Computed values

ZnNa2Cl4 in No. 65 | GGA-PBEsol | volume of the unit cell 330.6 Å³ | number of formula units Z 2
Sn3ZrO8 in No. 10 | r²SCAN | volume of the unit cell (12 atoms) 147.6 Å³
C4H8N10O8 in P-1 | r2SCAN+D3(BJ) | volume of the unit cell 283.7 Å³ | number of formula units Z 1
TiTaAl2 in P4/mmm | MACE-MPA-0 (machine-learned potential) | volume of the unit cell (Z = 1) 65.79 Å³
NiZr2SbP in No. 194 | r²SCAN | volume of the unit cell (10 atoms) 184.3 Å³
In3GaN4 in Cm | DFT-LDA | volume of the unit cell 453.7 Å³ | number of atoms in the cell 32
GeSF2 in No. 119 | r2SCAN+D4 | volume of the unit cell (16 atoms) 277.3 Å³
Al2Zn2S5 in No. 4 | r²SCAN | volume of the unit cell 373.7 Å³ | number of formula units Z 2
PbRbAs in No. 186 | r²SCAN | volume of the unit cell 213.9 Å³ | number of atoms in the cell 6 | volume per atom 35.64 Å³
NbLi3O4 in No. 12 | MACE-MPA-0 (machine-learned potential) | volume of the unit cell (Z = 2) 156.4 Å³
Bi4Cd3Ba2 in No. 64 | r2SCAN+rVV10 | volume of the unit cell 1133 Å³ | number of formula units Z 4
HfY5P6 in No. 12 | MACE-MPA-0 (machine-learned potential) | volume of the unit cell (Z = 2) 524.1 Å³
Zr6VNiO2 in Amm2 | r²SCAN | volume of the unit cell (Z = 2) 332.3 Å³ | volume per atom 16.62 Å³
NbKO3 in No. 6 | PET-OMAD-S (machine-learned potential) | volume of the unit cell 64.38 Å³ | number of formula units Z 1 | volume per atom 12.88 Å³
Ag3VO4 in C2/c | GGA-PBEsol | volume of the unit cell 448.3 Å³ | number of atoms in the cell 32
TiV3Co4Ge4 in Pm | MACE-MPA-0 (machine-learned potential) | volume of the unit cell (Z = 1) 158.8 Å³